DD-RSH-CAM gives ScBa2O3Cl (P4/nmm) a calculated minimum direct band gap of 6.699 eV.

DFT-HSE06 predicts that In2Zn2MgSe6 (P1) (biaxially strained by -2% in the (100) plane) has a calculated minimum direct band gap of 1.909 eV, a strain-induced change in total energy of 4.618 meV/atom and an average in-plane stress (tensile positive) of -1.406 GPa.